{"compound": "ErCo2Ge2", "space_group": "I4/mmm", "method": "DFT (r2SCAN)", "remark": "metallic, and in good metals electrons carry most of the heat", "Pugh ratio (K/G)": 1.76, "longitudinal elastic wave velocity (vl) [km/s]": 4.94, "speed of sound (transverse waves) [km/s]": 2.81, "vm [km/s]": 3.12, "Debye characteristic temperature [K]": 373, "κL,min [W/(m K)]": 0.95}
{"compound": "W2TeSeS2", "space_group": "P3m1", "method": "r2SCAN+rVV10", "Pugh ratio (K/G)": 1.41, "longitudinal elastic wave velocity (vl) [km/s]": 3.51, "speed of sound (transverse waves) [km/s]": 2.12, "vm [km/s]": 2.34, "Debye characteristic temperature [K]": 255, "κL,min [W/(m K)]": 0.58}
{"compound": "BaMgZn2F8", "space_group": "P-1", "method": "DFT (r2SCAN)", "Pugh ratio (K/G)": 2.19, "longitudinal elastic wave velocity (vl) [km/s]": 4.50, "speed of sound (transverse waves) [km/s]": 2.40, "vm [km/s]": 2.68, "Debye characteristic temperature [K]": 330, "κL,min [W/(m K)]": 0.89}
{"compound": "La8Si5Bi", "space_group": "I-4", "method": "DFT (r2SCAN)", "remark": "metallic, and in good metals electrons carry most of the heat", "Pugh ratio (K/G)": 1.78, "longitudinal elastic wave velocity (vl) [km/s]": 3.96, "speed of sound (transverse waves) [km/s]": 2.24, "vm [km/s]": 2.49, "Debye characteristic temperature [K]": 239, "κL,min [W/(m K)]": 0.49}
{"compound": "MgZrRhAl", "space_group": "F-43m", "method": "DFT (r2SCAN)", "Pugh ratio (K/G)": 2.20, "longitudinal elastic wave velocity (vl) [km/s]": 5.90, "speed of sound (transverse waves) [km/s]": 3.14, "vm [km/s]": 3.50, "Debye characteristic temperature [K]": 409, "κL,min [W/(m K)]": 1.0}
{"compound": "CrRu5", "space_group": "Amm2", "method": "DFT (r2SCAN)", "remark": "metallic, and in good metals electrons carry most of the heat", "Pugh ratio (K/G)": 1.64, "longitudinal elastic wave velocity (vl) [km/s]": 6.71, "speed of sound (transverse waves) [km/s]": 3.89, "vm [km/s]": 4.31, "Debye characteristic temperature [K]": 541, "κL,min [W/(m K)]": 1.4}
{"compound": "Sr(AsF6)2 (strontium hexafluoroarsenate)", "space_group": "I-42d", "method": "DFT (r2SCAN)", "Pugh ratio (K/G)": 3.87, "longitudinal elastic wave velocity (vl) [km/s]": 1.76, "speed of sound (transverse waves) [km/s]": 0.77, "vm [km/s]": 0.87, "Debye characteristic temperature [K]": 100, "κL,min [W/(m K)]": 0.27}
{"compound": "C7H6Cl4N2O2", "space_group": "Cc", "method": "r2SCAN+rVV10", "Pugh ratio (K/G)": 2.68, "longitudinal elastic wave velocity (vl) [km/s]": 3.44, "speed of sound (transverse waves) [km/s]": 1.72, "vm [km/s]": 1.93, "Debye characteristic temperature [K]": 245, "κL,min [W/(m K)]": 0.70}
{"compound": "CaMgSn", "space_group": "P4/nmm", "method": "DFT (r2SCAN)", "Pugh ratio (K/G)": 1.34, "longitudinal elastic wave velocity (vl) [km/s]": 4.82, "speed of sound (transverse waves) [km/s]": 2.95, "vm [km/s]": 3.26, "Debye characteristic temperature [K]": 321, "κL,min [W/(m K)]": 0.66}
{"compound": "Y2Pd3CuGe4", "space_group": "P-4m2", "method": "DFT (r2SCAN)", "remark": "metallic, and in good metals electrons carry most of the heat", "Pugh ratio (K/G)": 3.85, "longitudinal elastic wave velocity (vl) [km/s]": 4.56, "speed of sound (transverse waves) [km/s]": 2.00, "vm [km/s]": 2.26, "Debye characteristic temperature [K]": 257, "κL,min [W/(m K)]": 0.69}